## NaTlMnBr4 [#11]
hybrid DFT (HSE06) results
calculated band-gap energy: 4.5 eV

## LaPd2Ga3 [P6/mmm]
hybrid DFT (HSE06) results
calculated band-gap energy: 0.0 eV

## Sr2CuF6 [#64], +1% axial strain along [100] at fixed cross-section
hybrid DFT (HSE06) results
calculated band-gap energy: 5.5 eV

## BaGaH5 [#31]
hybrid DFT (HSE06) results
calculated band-gap energy: 4.2 eV

## CuMn3Fe8O16 [R3m]
r2SCAN+U results
calculated band-gap energy: 0.0 eV

## MgHg6S7 [#160]
hybrid DFT (HSE06) results
calculated band-gap energy: 0.7 eV

## TiAlMo5 [#42], under 3 GPa pressure
HSE12 results
calculated band-gap energy: 0.0 eV

## C27H20OSe2 [#2]
vdW-DF3-opt1 results
calculated band-gap energy: 1.7 eV

## Te4As3PSe2 [#8]
DFT (LDA) results
calculated band-gap energy: 0.2 eV

## Au3VTe4 [#215], at the lattice parameters of Ag3VTe4
HISS results
calculated band-gap energy: 1.2 eV

## dolomite CaMg(CO3)2 [#148]
B3LYP results
calculated band-gap energy: 7.4 eV

## RbB3O5 [#19]
hybrid DFT (HSE06) results
calculated band-gap energy: 7.3 eV

## BeSc2S4 [#227]
hybrid DFT (HSE06) results
calculated band-gap energy: 1.4 eV

## Zr2TiMg3 [#123]
hybrid DFT (HSE06) results
calculated band-gap energy: 0.0 eV

## Au2CdGeS3Se [#8]
LC-ωPBE results
calculated band-gap energy: 5.8 eV

## Ag2HfF6 [#189]
hybrid DFT (HSE06) results
calculated band-gap energy: 4.6 eV